Simulation summary

r²SCAN run on La10Si8O3 [P6/mmm, #191], La 3d core-level photoemission, reference: fcc lanthanum, in space group 225 finished: core-level binding energy shift due to initial-state effects = -0.10 eV